First-principles data

With r2SCAN, we obtain for Ag7Al3 (Pmmn) a shear modulus of 34 GPa and a Young's modulus of 92 GPa.
With r2SCAN, we obtain for SrZnAs2O7 (P2_1/c, no. 14) a shear modulus of 34 GPa and a Young's modulus of 86 GPa.
Calculations on CrSeS (P-3m1, no. 164) with r2SCAN+rVV10 yield a shear modulus of 21.7 GPa, a Young's modulus of 55.0 GPa, a Poisson ratio of 0.27, a density of 4.83 g/cm³, a hydrostatic bulk modulus of 30.4 GPa and a universal anisotropy index of 6.4.
With r2SCAN, we obtain for ZnP4O11 (P-1, no. 2) a shear modulus of 33.3 GPa, a Young's modulus of 76.4 GPa, a Poisson ratio of 0.15, a density of 3.05 g/cm³, a hydrostatic bulk modulus of 35.5 GPa and a universal anisotropy index of 0.24.
Calculations on Li2AlBO4 (I-4) with r2SCAN yield a shear modulus of 78 GPa and a Young's modulus of 195 GPa.
Experiment gives Dy3Ru4Al12 (P63/mmc) a density of 6.3 g/cm³ (Gd3Ru4Al12 type, single crystal, 298 K). With r2SCAN, we obtain for Dy3Ru4Al12 (P63/mmc) a shear modulus of 81.3 GPa, a Young's modulus of 202 GPa, a Poisson ratio of 0.24, a density of 6.39 g/cm³, a hydrostatic bulk modulus of 132 GPa and a universal anisotropy index of 0.07.
Calculations on DyRh3C (Pm-3m, no. 221) with r2SCAN yield a shear modulus of 83.3 GPa, a Young's modulus of 222 GPa, a Poisson ratio of 0.33, a density of 11.3 g/cm³, a hydrostatic bulk modulus of 216 GPa and a universal anisotropy index of 0.01.
Calculations on Nb5Te4 (I4/m, no. 87) with r2SCAN yield a shear modulus of 42 GPa and a Young's modulus of 107 GPa.
With r2SCAN, we obtain for NbMoPt4 (Pmmm, no. 47) a shear modulus of 132 GPa, a Young's modulus of 343 GPa, a Poisson ratio of 0.30, a density of 17.3 g/cm³, a hydrostatic bulk modulus of 279 GPa and a universal anisotropy index of 0.54.
Calculations on Ba2La2ZnW2O12 (R-3) with r2SCAN yield a shear modulus of 53.1 GPa, a Young's modulus of 138 GPa, a Poisson ratio of 0.30, a density of 7.60 g/cm³, a hydrostatic bulk modulus of 112 GPa and a universal anisotropy index of 0.43.
Calculations on TiMnCo2 (P4/mmm, no. 123) with r2SCAN yield a shear modulus of 108 GPa, a Young's modulus of 267 GPa, a Poisson ratio of 0.24, a density of 7.34 g/cm³, a hydrostatic bulk modulus of 169 GPa and a universal anisotropy index of 0.20.
Calculations on Fe4Ni3 (P-1, no. 2) with r2SCAN yield a shear modulus of 62 GPa.